At the r2SCAN level, Zr4In3 in P6/mmm shows a stiffness coefficient c<sub>11</sub> of 211 GPa, a stiffness coefficient c<sub>12</sub> of 50.4 GPa, a stiffness coefficient c<sub>13</sub> of 53.0 GPa, a stiffness coefficient c<sub>33</sub> of 206 GPa and a stiffness coefficient c<sub>44</sub> of 70.6 GPa. At the r2SCAN level, NbNiPZr in No. 11 shows a real part ε<sub>1</sub> of the complex permittivity for 633 nm light of 5.8 and an ε<sub>2</sub> at 633 nm of 17. According to r2SCAN, CoV<sub>7</sub> in No. 139 has a 3d-projected electron count per V site in the occupied bands of 4.0, a barycentre of the filled part of the V 3d band referenced to the Fermi energy of -1.50 eV, a 3d-projected electron count per Co site in the occupied bands of 7.8 and a barycentre of the filled part of the Co 3d band referenced to the Fermi energy of -2.44 eV. At the r2SCAN level, B<sub>2</sub>CLaNi<sub>2</sub> in No. 139 shows a mean Bader charge on lanthanum atoms of 1.65 e, a mean Bader charge on nickel atoms of -0.11 e, a mean Bader charge on boron atoms of 0.47 e and a mean Bader charge on carbon atoms of -2.36 e. At the r2SCAN level, Bi<sub>2</sub>Rh<sub>2</sub>Y in No. 59 shows a density of 10.5 g/cm^3. According to rev-vdW-DF2, ordered Cd<sub>0.75</sub>Zn<sub>0.25</sub>S<sub>0.125</sub>Se<sub>0.875</sub> in No. 156 (+4.5% biaxial strain in the (0001) plane) has an E<sub>strained</sub> − E<sub>unstrained</sub> of 26.38 meV/atom and a mean biaxial stress (tension positive) of 3.225 GPa. According to r2SCAN, KSbP2S6 in P21 has a stiffness coefficient c<sub>46</sub> of 2.7 GPa. At the r2SCAN level, HfO<sub>6</sub>SrTe in No. 163 shows a static relative permittivity of 10.4.